DFT results

## trigonal C$_{2}$HfSe$_{2}$Ti$_{3}$ (space group P3m1)
PBEsol results
unit-cell volume: 109.5 Å³
number of atoms in the cell: 8
volume per atom: 13.69 Å³